compound; space group; system; theory; remark; result
K₂Hg(SeO₃)₂; R3̄m; -; HSE06; -; theoretical energy gap 3.66 eV
Cr₄Zn₂CN; P3̄m1; -; r2SCAN; -; cell volume per atom 11.5 Å³/atom
manganese triiodide (MnI₃); C2/m; -; r²SCAN+U+rVV10; -; total magnetic moment per atom 1.00 μB per atom
V (110) deposited on monoclinic Al₂O₃ (100); -; -; r²SCAN+rVV10; -; "shortest distance across the interface 2.08 Å; interface dipole (ID) 1.81 eV"
Sc2Sn3Te6; C2/m; -; r²SCAN+rVV10; without LO-TO splitting; top zone-centre optical mode 209 cm⁻¹
ErUC₂; R3̄m; -; r2SCAN; -; bulk modulus B0 149 GPa
Zr₂SSe₃; Cm; -; rVV10; doubtful: it relaxed to a cell whose proportions differ from the given one's by over 8%; "average DOS within approximately ±0.2 eV of the Fermi level 0.498 states/eV per atom; isotropic shear modulus μ (Hill approximation) 34.98 GPa; Young's modulus (Voigt–Reuss–Hill average) 91.92 GPa; Poisson's ratio (Hill) 0.314"
SrAgPaS₄; Imma; -; r²SCAN+rVV10; -; "hole effective mass along a 0.79 m₀; b-axis hole mass mh,b 0.93 m₀; hole eff. mass (c direction) 3.1 m₀"
Cd8ZrTi3O16; P2; -; LDA; doubtful: it includes the strain energy of another functional's geometry; formation energy per atom -2.18 eV per atom
MgRu₂Ge₂; P4/mbm; neutral Ru antisite on the Mg site, 30-atom supercell, elemental reference states; SevenNet-0 (machine-learned potential); -; defect formation enthalpy ΔHf -0.13 eV
Y3ONTe2; Pnma; at 600 K; r2SCAN; -; "lattice thermal conductivity κL 1.4 W m⁻¹ K⁻¹; kL (no isotope scattering) 1.5 W m⁻¹ K⁻¹; lattice thermal conductivity including grain-boundary scattering (100 nm grains) 1.3 W m⁻¹ K⁻¹; lattice thermal diffusivity 0.84 mm²/s; volumetric heat capacity at constant volume 1.71 MJ/(m³ K); Cv-weighted anharmonic phonon linewidth as % of frequency 3.2"
LiAsN2; I-42d; -; PBEsol; -; "lowest zone-center optical phonon frequency (negative if imaginary) 283.2 cm⁻¹; average high-frequency dielectric constant 5.048; mean long-wavelength refractive index 2.247; birefringence Δn (ne − no) 0.104"
Y₅Pt₂Au; I4/mcm; -; r2SCAN; -; "plasma frequency 2.24 eV; square root of the mean-square Fermi velocity 2.39 ×10⁵ m/s; ρλ 25.6 ×10⁻¹⁶ Ω m²; minimum unscreened plasma frequency 2.15 eV; Drude plasma energy (maximum over directions) 2.40 eV; ρλ along the most favorable axis 22.8 ×10⁻¹⁶ Ω m²"
hexagonal perovskite Ba₅Ta₄O₁₅; -; -; r2SCAN; -; bulk modulus B0 127 GPa
Sr₂CoReO₆; R3̄; -; r²SCAN+U; -; "electric field gradient Vzz at O 3.75 ×10²¹ V/m²; η of the EFG at O 0.30; magnitude of the O quadrupole coupling constant 2.32 MHz; frequency of the uppermost O NQR line 0.685 MHz"
iron(III) tantalate (FeTaO₄); Pbcn; -; r²SCAN+U shifted to the HSE06 gap; -; "threshold energy for direct absorption of 1 per micrometer 3.67 eV; theoretical absorption threshold measured from the band-gap energy 0.20 eV; threshold energy for direct absorption of 10 per micrometer 3.90 eV; linear absorption coefficient (direct transitions, 589 nm) 0.00 per μm; ideal solar cell efficiency for a 0.5 μm thick absorber with direct absorption only 0.6 %"
ZnGePAs; Cc; S incorporated on the P sublattice, substitution level 1/8; optB88-vdW; -; "theoretical maximum bandgap in the neighbourhood of the Fermi energy 0.450 eV; theoretical HOMO-LUMO gap 0.000 eV"
CaPtO₃; P6₃22; -; r2SCAN; doubtful; effective mass of electrons 1.79 m₀
Cu₅Au₂Si; I4/mmm; -; r2SCAN; -; density of states at the Fermi level with spin-orbit coupling 0.28 per eV per atom
Mg2KInS4; I-42m; -; MACE-MPA-0 (machine-learned potential); -; lowest zone-center optical phonon frequency (negative if imaginary) 83.25 cm⁻¹
InCrTe₃; P2₁/m; -; r²SCAN+rVV10; -; "Fermi-level DOS projected onto In 5s orbitals (per eV per In atom) 0.13; Fermi-level DOS projected onto In 5p orbitals (per eV per In atom) 0.063; Fermi-level DOS projected onto Cr 3d orbitals (per eV per Cr atom) 0.10; Fermi-level DOS projected onto Te 5s orbitals (per eV per Te atom) 0.003; Fermi-level DOS projected onto Te 5p orbitals (per eV per Te atom) 0.15"
Hf₁₀RuSb₅; I422; -; r2SCAN; -; "Fermi-level DOS projected onto Hf 5d orbitals (per eV per Hf atom) 0.61; Fermi-level DOS projected onto Ru 4d orbitals (per eV per Ru atom) 0.69; Fermi-level DOS projected onto Sb 5s orbitals (per eV per Sb atom) 0.009; Fermi-level DOS projected onto Sb 5p orbitals (per eV per Sb atom) 0.056"
Sr₄Sn₂PO₇; Cmm2; long dopant–dopant distance; SCAN0; -; "theoretical maximum bandgap in the neighbourhood of the Fermi energy 1.330 eV; theoretical HOMO-LUMO gap 0.000 eV; net spin magnetization integrated over the cell 2 μB; largest local magnetic moment (spin contribution) 0.369 μB"
bismuth telluride (Bi₂Te₃); P3̄m1; T = 300 K; r²SCAN+rVV10; -; "third-order anharmonic force in classically sampled thermal configurations as a percent of the harmonic force 21; percent of heat-carrying phonon scattering due to four-phonon processes 10; percentage of lattice thermal conductivity from wave-like tunnelling 4"
Tl₂Pa₃Se₈; C2/m; -; r²SCAN+rVV10; -; theoretical energy gap 0.09 eV
Cu₁₂Au₃Zn; P4/mmm; -; r2SCAN; -; "imaginary part of the interband dielectric function at 3 eV 6.8; imaginary part of the interband dielectric function at 5 eV 5.6"
CsPuNbO₆; Imma; -; r²SCAN+U; -; "largest sphere-integrated spin magnetisation 2.12 μB; E(best non-AM order) − E(best AM order) -3.1 meV per magnetic atom"
Ga₆N₃PAs₂; P31m; -; PBEsol; -; cell volume per atom 16.2 Å³/atom
RbKPtSe₂; Imm2; -; r²SCAN+rVV10 shifted to the HSE06 gap; -; "theoretical absorption threshold measured from the band-gap energy 0.69 eV; threshold energy for direct absorption of 10 per micrometer 3.20 eV; linear absorption coefficient (direct transitions, 589 nm) 0.00 per μm; ideal solar cell efficiency for a 0.5 μm thick absorber with direct absorption only 5.6 %"
WRu₃(110) surface; Pm3̄m; terminated by a half layer of Ru over WRu; r2SCAN; -; tensile surface stress τ averaged over in-plane directions 1.8 N/m
BaMgPd₂; R3̄m; -; r2SCAN; -; "unscreened Drude ħω_p 4.21 eV; minimum Drude plasma frequency over polarization directions 2.98 eV; lowest plasmon frequency 6.13 eV; opaque-surface solar absorptance α_sol 45 %; luminous transmittance of a 10 nm thick film 44 %; spectral extent of optical hyperbolicity 0.00 eV"
Zn₂Al₅; C2/c; -; r2SCAN; -; "Fermi-level DOS projected onto Zn 3d orbitals (per eV per Zn atom) 0.015; Fermi-level DOS projected onto Al 3p orbitals (per eV per Al atom) 0.28"